Sr4TiSnO8 (space group C2/m, monoclinic)
functional: r2SCAN+D3(BJ)-ATM
remark: doubtful: the cell and its end members may not have kept one structure
energy of mixing ΔE_mix (reference states: Sr2SnO4 and Sr2TiO4, both in space group Cmce): 4.750 meV atom⁻¹